First-principles data

* orthorhombic YAl2GaN4 (Pmm2): r2SCAN min. optical phonon freq. at Γ (imag. as negative) 131.2 cm⁻¹
* Nb5Sn (Cmmm): MACE-MPA-0 (machine-learned potential) min. optical phonon freq. at Γ (imag. as negative) 84.78 cm⁻¹
* cubic In6Al2O (Fm-3m): vdW-DF2 min. optical phonon freq. at Γ (imag. as negative) -36.27 cm⁻¹
* tetragonal Nb3VMo4 (P4/mmm): HSE06 min. optical phonon freq. at Γ (imag. as negative) 49.00 cm⁻¹
* orthorhombic CdMn2NAs (Cmcm): r2SCAN (remark: doubtful: it relaxed to a cell whose proportions differ from the given one's by over 8%) min. optical phonon freq. at Γ (imag. as negative) -179.9 cm⁻¹
* orthorhombic ordered Ge0.5Si2.5C (Pmm2): LDA min. optical phonon freq. at Γ (imag. as negative) 95.44 cm⁻¹
* tetragonal Ca4AuCu (I422), under biaxial strain of +2% in the (001) plane, other dimensions fixed: PBEsol min. optical phonon freq. at Γ (imag. as negative) -46.82 cm⁻¹
* CaCo2O6 (P-31m), +2.25% uniaxial strain along [11-20]: r2SCAN (remark: doubtful: the cells may differ in a second way, such as a distortion that only some of them made, so their differences needn't come from the stated change) min. optical phonon freq. at Γ (imag. as negative) -288.2 cm⁻¹